DFT results

r²SCAN+D3(BJ) gives a sheet of Bi5SbS3Te6 (Cm) (1 layer) an average electron effective mass of 0.16 m_e.

r²SCAN predicts that intermetallic Sc5Pt4In (P4/mmm, No. 123) has a per-atom electron population of the occupied In(5p) states of 2.5 and an occupied In 5p band center relative to the Fermi level of -2.59 eV.